{"formula": "Sr2ScAgO6", "sg": "Fm-3m", "xc": "vdW-DF", "computed minimum vertical band gap [eV]": 0.440}
{"formula": "spinel Si3N4", "case": "r2SCAN-optimized structure", "xc": "QSGW with the vertex", "computed minimum direct energy gap [eV]": 5.98, "lab value": "band gap 4.8 eV (c (cubic))"}
{"formula": "GdInI6 (gadolinium indium iodide)", "sg": "C2, no. 5", "xc": "r2SCAN+rVV10", "magnetic moment at the Gd site [μ_B]": 7.01}
{"formula": "La-Au-Ag compound LaAu4Ag", "sg": "F-43m, no. 216", "xc": "r²SCAN", "calculated density [g/cm3]": 13.97, "⟨dNN⟩ [angstrom]": 2.939, "lattice constant a [angstrom]": 7.893, "mean distance d_avg of the 6 nearest atoms from the Au site [angstrom]": 2.791}
{"formula": "Sc3InAl2", "sg": "P4/mmm", "xc": "r²SCAN", "compression modulus [GPa]": 78}
{"formula": "ordered W0.5Mo0.5C", "sg": "Pmm2, no. 25", "xc": "r²SCAN", "lattice constant a [angstrom]": 2.828, "b lattice parameter [angstrom]": 2.911, "lattice parameter c [angstrom]": 5.043, "calculated density [g/cm3]": 12.15, "⟨dNN⟩ [angstrom]": 2.192}
{"formula": "ZnAuF7", "sg": "Pmma", "case": "(001) surface", "xc": "HSE06, as a correction to r2SCAN+rVV10", "surface IP_HSE06 [eV]": 11.17, "surface hybrid-functional (HSE06) electron affinity at the most stable facet [eV]": 8.04}
{"formula": "Nb-Mn-Pt compound Nb4MnPt5", "sg": "P4/mmm, no. 123", "xc": "r²SCAN", "per-atom electron population of the occupied Nb(4d) states": 4.2, "centre of gravity of the occupied Nb 4d states with respect to the Fermi energy [eV]": -2.64, "per-atom electron population of the occupied Mn(3d) states": 5.5, "centre of gravity of the occupied Mn 3d states with respect to the Fermi energy [eV]": -3.39, "per-atom electron population of the occupied Pt(5d) states": 8.9, "centre of gravity of the occupied Pt 5d states with respect to the Fermi energy [eV]": -4.17}
{"formula": "SrZrN2(10-14) (R-3m) on top of BaTe(100) (Fm-3m)", "xc": "r2SCAN+rVV10", "work of separation per unit area [J m-2]": 0.559, "shortest interatomic distance across the interface [angstrom]": 2.96, "interfacial dipole [eV]": -0.765}
{"formula": "CrTiV2O6 (chromium titanium vanadium oxide)", "sg": "R3, no. 146", "xc": "r2SCAN+U", "magnitude of e²qQ/h at the Ti site [MHz]": 1.54, "highest NQR transition frequency for Ti [MHz]": 0.330}
{"formula": "Ca2Co2BSi", "sg": "Immm, no. 71", "case": "-3% (100) biaxial strain", "xc": "HISS", "remark": "doubtful", "ΔE vs. the undeformed cell [meV/atom]": 17.43}
{"formula": "raspite (PbWO4)", "xc": "r²SCAN", "energy separation between the two highest valence bands [eV]": 0.41}
{"formula": "layered double perovskite La2CuSnO6", "case": "300 K", "xc": "r²SCAN", "lattice heat conductivity [W/(m K)]": 2.8, "isotope-pure lattice thermal conductivity (LTC) [W/(m K)]": 2.8, "phonon thermal conductivity κph in grains of size 100 nm [W/(m K)]": 2.1, "phonon thermal diffusivity [mm²/s]": 1.1, "isochoric volumetric heat capacity [MJ/(m³ K)]": 2.61, "heat-capacity-weighted anharmonic linewidth (% of frequency)": 2.8}
{"formula": "La-Y-Sc compound La2YSc", "sg": "C2/m, no. 12", "xc": "r²SCAN", "shear modulus G [GPa]": 21.1, "elastic modulus (E) [GPa]": 52.2, "Poisson's ratio ν": 0.24, "calculated density [g/cm3]": 5.28, "bulk modulus −V(∂P/∂V) [GPa]": 32.9, "universal elastic anisotropy (AU)": 1.9}
{"formula": "monoclinic ZrO2", "sg": "P21/c", "case": "C on O's site next to N on O's site", "xc": "PBE0", "remark": "a level of C_O–N_O may be missing", "(5+/3+) level relative to the valence band maximum [eV]": 2.87, "(3+/2+) level relative to the valence band maximum [eV]": 3.37, "(2+/+) level relative to the valence band maximum [eV]": 3.60, "(+/3-) level relative to the valence band maximum [eV]": 4.02}
{"formula": "ferroelectric LiNbO3", "sg": "R3c, no. 161", "case": "+1% (0001) biaxial strain", "xc": "r²SCAN", "static εr": 36, "lab value": "unstrained LiNbO3 (R3c): static permittivity 28 (single crystal, 298 K, component along modulating field)"}